Calculated properties

Formula & Space group & Theory & Remark & Result \\
\hline
PbBiO(AsO4) & C2/m & r2SCAN & - & net magnetic moment 0.00 μB/formula unit \\
HfMoO$_6$V$_2$ & R3, #146 & vdW-DF-cx & doubtful; other calculations of this phase find no net moment & magnetic moment 1.97 μB/formula unit \\
K3VO3 & P213 & r2SCAN & - & total magnetic moment per formula unit 0.00 μB \\
cesium hexafluoroosmate(V) & R$\bar{3}$m, #166 & LDA & other calculations of this phase find no net moment & total magnetic moment per formula unit 3.00 μB \\
Gd$_2$Os & I4/mmm, #139 & r2SCAN+rVV10 & - & total spin moment 0.00 μB/formula unit \\
monoclinic cupric oxide & - & revPBE & - & total magnetic moment per formula unit 0.00 μB \\
FeMnNiPt & R3m, #160 & LAK & not the ground state & magnetic moment 7.58 μB per formula unit \\
ScRuCo2C & P4/mmm & optB88-vdW & other calculations of this phase find no net moment & total magnetic moment per formula unit 0.97 μB \\
HoCuAgIn & F-43m & r2SCAN & 4f moments left out & magnetic moment 0.00 μB per formula unit \\
Fe3Ni & P2/m & PBEsol+SOC & - & total spin moment 8.21 μB/formula unit \\
BaBi$_2$Li$_4$Te & P4/mmm, #123 & r2SCAN+rVV10 & - & total magnetic moment 0.00 μB per formula unit \\
Al$_5$Nd$_3$Ni$_2$ & Immm, #71 & r2SCAN & 4f moments left out & net magnetic moment 0.00 μB/formula unit \\
B$_2$K$_2$O$_6$Sn & R$\bar{3}$m, #166 & r2SCAN+rVV10 & - & magnetic moment per formula unit 0.00 μB \\
Nb6AlSb & Pm-3 & r2SCAN & the magnetic order is undecided & total magnetic moment per formula unit 1.27 μB \\
Sr2CaO3 & Fddd & r2SCAN & - & total magnetic moment 0.00 μB per formula unit \\
antimony selenoiodide & Pnma, #62 & rev-vdW-DF2 & - & total magnetic moment 0.00 μB per formula unit \\